Computed values

Formula & Symmetry & Theory & Static ε$_{r}$ \\
\hline
BaCaCrF$_{7}$ & P2/c, monoclinic & r2SCAN+U and HSE06 & 8.3 \\
CsRb$_{3}$Hf$_{4}$Ge$_{3}$O$_{16}$ & P1, triclinic & r2SCANh & 8.9 \\
SrCa$_{2}$Se$_{3}$ & P$\bar{3}$m1, trigonal & DFT-PBEsol & 11.9 \\
Na$_{2}$MoO$_{3}$(SeO$_{3}$) & P2$_{1}$3, cubic & DFT-r2SCAN & 8.7 \\